| formula | space group | system | theory | result |
|---|---|---|---|---|
| Ce₃Ti₂N₆ | I4/mmm | - | r2SCAN | largest spin moment within a sphere 0.80 μB |
| triclinic BiNiO₃ | - | - | r2SCAN+U | magnetic moment 0.00 μB per atom |
| YPd₄Sn₃ | Pm | - | r2SCAN | permittivity at 633 nm (ε1) -8.1; permittivity at 633 nm (ε2) 17 |
| (132) ScAuAl₂ surface | Cmcm | - | r2SCAN+rVV10 | surface energy 1.59 J/m² |
| Y2Pt3Cu | P63/mmc | - | r2SCAN | shear modulus 64.0 GPa; Young's modulus 169 GPa; Poisson ratio 0.32; density 12.7 g/cm³; hydrostatic bulk modulus 156 GPa; universal anisotropy index 0.59 |
| (110) Be₂C surface | Fm3̄m | outermost layer Be₂C, subsurface Be₂C | r2SCAN | outer atoms move out from slab middle (Be) -0.06 Å; outer atoms move out from slab middle (C) -0.06 Å |
| alpha-TiAu | - | (110) in-plane biaxial strain of +3%, no out-of-plane cell relaxation | r2SCAN+rVV10 | reflectance at 589 nm 57.96 %; refractive index at 589 nm 3.042; extinction coefficient at 589 nm 3.551; refractive index at 193 nm 1.441; extinction coefficient at 193 nm 2.489 |
| HfTi₄Nb₂ | R3̄m | - | r2SCAN | nearest neighbours (Ti–Nb) 2.78 Å; nearest neighbours (Ti–Ti) 2.85 Å; nearest neighbours (Hf–Ti) 2.88 Å |
| monticellite (CaMgSiO₄) | - | - | r2SCAN | percent change of axes for 1 percent of volume (a) 0.45; percent change of axes for 1 percent of volume (b) 0.29; percent change of axes for 1 percent of volume (c) 0.26 |
| Ba₂Pd₃SnSb₄ | P4̄m2 | - | r2SCAN+rVV10 | formation energy -0.76 eV per atom |
| ScS(100) (Fm3̄m) deposited on CaMnO₃(010) (Pnma) | - | - | r2SCAN+rVV10 | shortest distance across 2.00 Å; interface dipole -3.30 eV |
| Mg₂Zn₂S₃Te | P3m1 | - | PET-MAD-S 1.6 (machine-learned potential) | lowest optical phonon at the zone centre (negative if imaginary) 40.20 cm⁻¹ |